Calculated properties

## orthorhombic AlCrO4 in Cmcm
r²SCAN+U results
conventional cell volume (24 atoms): 257.5 Å³

## tetragonal CaCoGa6 in P4/mmm
MS-PBEl results
conventional cell volume (Z = 1): 142.7 Å³

## cubic BiCoS in P2_13
r2SCAN results
conventional cell volume: 211.3 Å³
number of formula units Z: 4

## UTc2Ni in P4/mmm
r2SCAN results
conventional cell volume (Z = 1): 60.28 Å³
volume per atom: 15.07 Å³

## Cs2PtI6 in Fm-3m
PBEsol results
conventional cell volume: 1434 Å³
number of formula units Z: 4

## tetragonal PtAuNiGa in P4/nmm
HSE06 results
conventional cell volume: 114.4 Å³
number of formula units Z: 2

## orthorhombic Li2B4O7 in Pmn2_1
r2SCAN results
conventional cell volume: 209.0 Å³
number of atoms in the cell: 26
volume per atom: 8.040 Å³

## VCoSi in Pnma
CHGNet 0.3.0 (machine-learned potential) results
conventional cell volume (12 atoms): 144.3 Å³

## rhombohedral LaY3O6 in R3
PBE results
conventional cell volume (hexagonal axes, Z = 3): 462.9 Å³

## tetragonal BaSn2P2 in I4/mmm
PBEsol results
conventional cell volume: 273.3 Å³
number of formula units Z: 2
volume per atom: 27.33 Å³

## MgGeP2 in R-3m
r2SCAN results
conventional cell volume (hexagonal axes, 12 atoms): 212.1 Å³
volume per atom: 17.67 Å³

## rhombohedral ThGeMoO7 in R3m
r2SCAN results
conventional cell volume (hexagonal axes, 30 atoms): 721.8 Å³

## tetragonal AuSbZr2O6 in P4/mmm
PBE results
conventional cell volume (Z = 1): 139.2 Å³
volume per atom: 13.92 Å³

## rhombohedral RbNaSn2Br6 in R3
r²SCAN+rVV10 results
conventional cell volume (hexagonal axes, 30 atoms): 1063 Å³

## tetragonal W5TaNi2 in P-4m2
HSE06 results
conventional cell volume (Z = 1): 118.4 Å³
volume per atom: 14.80 Å³

## hexagonal MnO2 in P6_3mc
r²SCAN+U+rVV10 results
conventional cell volume: 62.64 Å³
number of formula units Z: 2

## monoclinic Mg2Zn2CdS5 in Cm
PBEsol results
conventional cell volume: 430.7 Å³
number of formula units Z: 2
volume per atom: 21.53 Å³

## tetragonal Ta14Re2PdSe2 in I4/mmm
r²SCAN+rVV10 results
conventional cell volume: 669.2 Å³
number of atoms in the cell: 38

## ZrGeO4 in I41/a
PET-OMat-S+D3(BJ) (machine-learned potential) results
conventional cell volume: 253.8 Å³
number of atoms in the cell: 24

## tetragonal GeSiC2 in P-4m2
MACE-MPA-0 (machine-learned potential) results
conventional cell volume (4 atoms): 45.73 Å³

## cubic Zn3CdS4 in P-43m
SevenNet-l3i5 (machine-learned potential) results
conventional cell volume: 173.0 Å³
number of formula units Z: 1

## tetragonal Pt5InP in P4/mmm
PBE results
conventional cell volume (7 atoms): 113.0 Å³

## monoclinic LiZnTiVN4 in Pc
r2SCAN results
conventional cell volume (Z = 2): 184.0 Å³
volume per atom: 11.50 Å³

## monoclinic Bi2PdO4 in P2_1/c
r²SCAN+rVV10 results
conventional cell volume: 210.0 Å³
number of formula units Z: 2